Calculated properties

Sc7Te10 in P21/m, No. 11 by r2SCAN+rVV10 -> shear modulus 25 GPa, modulus of elasticity in tension 61 GPa
Co5Al4Ge in P4/mmm, +0.5% uniaxial strain along [001] by DFT (r2SCAN) (remark: doubtful: the run may have ended in a false, metastable or unconverged electronic or spin state; without LO-TO splitting) -> highest phonon wavenumber at q = 0 (without LO–TO splitting) 368 cm-1
La3Mg7Rh4 in C2/m, No. 12 by DFT (r2SCAN) -> optical dielectric constant (real part, 633 nm) -4.7, imaginary relative permittivity (2nk) at 633 nm 19
BaZnGa3 in I-4m2, No. 119 by DFT (r2SCAN) -> elastic constant C11 92.4 GPa, elastic constant C12 28.4 GPa, elastic constant C13 39.0 GPa, elastic constant C33 86.8 GPa, elastic constant C44 44.4 GPa, elastic constant C66 36.5 GPa
Ag3Au12Al in P4/mmm by DFT (r2SCAN) -> unscreened Drude plasma energy 7.26 eV, minimum unscreened plasma energy over polarizations 6.90 eV, plasmonic figure of merit −ε′/ε″ at 633 nm 3.9, solar energy absorption of an opaque layer 20 %, visible transmittance T_vis at a film thickness of 10 nm 56 %, width of the hyperbolic region 0.00 eV
tetragonal BaO2 in I4/mmm, holes by PBEsol on HSE06 bands + SOC (remark: At their thermal speed the carriers would travel less than 0.5 nm between collisions, so transport in bands, which the calculation assumes, doesn't hold) -> conductivity effective mass m*a (300 K) 6.2 m0, m*_cond (∥ c, 300 K) 1.4 m0
K3LuNb2O8 in P-3m1, No. 164 by DFT-PBEsol -> lowest Γ-point phonon frequency excluding acoustic modes (imaginary reported as negative) -27.35 cm-1, mean electronic dielectric constant ε∞ 3.326, polarization-averaged long-wavelength refractive index 1.824, extraordinary minus ordinary refractive index 0.030
LaMg3Sb3 in R-3, No. 148 by r2SCAN+rVV10 -> energy separation ΔE to the next valence band 0.11 eV